## AgScSeS (F-43m)
r2SCAN results
formation energy per atom: -1.3 eV per atom

## K2NaFeF6 (Fm-3m)
r2SCAN results
formation energy per atom: -3.0 eV per atom

## KInSe2 (I4/mcm)
PBEsol results
formation energy per atom: -0.9 eV per atom

## ordered BCl1.5I1.5 (P-6)
r2SCAN+rVV10 results
formation energy per atom: -0.6 eV per atom

## Na2ZnGe (F-43m)
BLYP results
formation energy per atom: -0.1 eV per atom

## AgTi2Si2N5 (P-3m1)
r2SCAN+rVV10 results
formation energy per atom: -1.3 eV per atom

## PoSe2 (P-3m1)
r2SCAN+rVV10 results
formation energy per atom: -0.1 eV per atom

## NbSiC (P4/nmm)
r2SCAN+SOC results
formation energy per atom: -0.1 eV per atom

## Ge2BiSbS5 (R3m)
PET-MAD-S 1.6 (machine-learned potential) results
remark: doubtful: it includes the strain energy of another functional's geometry
formation energy per atom: -0.2 eV per atom

## CuNbS2 (P63mc)
HSE06 results
formation energy per atom: -1.0 eV per atom

## AuPdIn (F-43m)
PBE results
formation energy per atom: -0.1 eV per atom

## SrTh(PO4)2 (P-1)
r2SCAN results
formation energy per atom: -3.2 eV per atom